First-principles data

compound  symmetry  functional  result
K2NaTa3O9  P-3m1  r²SCAN  effective mass of electrons 0.42 m_0
C11H15CuN3O5  P-1  HSE  calculated E_gap 3.4 eV